Simulation summary

formula & symmetry & theory & Drude plasma frequency [eV] \\
\hline
ZrYTe$_{2}$ & R$\bar{3}$m & r2SCAN, from the optical spectrum & 3.10 \\